Calculated properties

Mn<sub>3</sub>C (trimanganese carbide) (Pnma, #62) by PBE → unit cell volume (16 atoms) 147.2 Å³
C<sub>2</sub>GeRe<sub>4</sub>SiY<sub>2</sub> (Amm2, #38) by PET-OMat-S (machine-learned potential) → unit cell volume 320.2 Å³, number of formula units Z 2
RhRu<sub>3</sub> (P6<sub>3</sub>/mmc, #194) by r2SCAN → unit cell volume 108.2 Å³, number of formula units Z 2, volume per atom 13.53 Å³
Al<sub>3</sub>Ga<sub>2</sub>P<sub>5</sub> (Cm, #8) by GFN1-xTB (tight binding) → unit cell volume (20 atoms) 436.3 Å³
B1 scandium nitride by vdW-DF-cx → cell volume V (8 atoms) 90.16 Å³, volume per atom 11.27 Å³
Al<sub>3</sub>O<sub>6</sub>Sc (R3, #146) by MACE-MPA-0 (machine-learned potential) → cell volume (hexagonal axes) 283.4 Å³, number of formula units Z 3
Al<sub>2</sub>Ru<sub>3</sub> (P-6m2, #187) by r2SCAN → unit cell volume (Z = 1) 77.12 Å³
ErCl3 (C2/m) by r2SCAN+rVV10 → cell volume V (Z = 4) 463.8 Å³
HfPd<sub>2</sub>Zn (P6<sub>3</sub>/mmc, #194) by PET-MAD-S 1.6 (machine-learned potential) → cell volume 132.2 Å³, number of formula units Z 2, volume per atom 16.52 Å³
Ba<sub>2</sub>Ga<sub>2</sub>NbO<sub>10</sub>Ta (P-1, #2) by PBEsol → unit cell volume (16 atoms) 229.5 Å³, volume per atom 14.34 Å³
Ba<sub>2</sub>HfO<sub>4</sub> (I4/mmm, #139) by PBEsol → conventional cell volume 229.3 Å³, number of formula units Z 2
Mg<sub>4</sub>MnO<sub>5</sub> (I4/m, #87) by r2SCAN+U → cell volume 193.6 Å³, number of formula units Z 2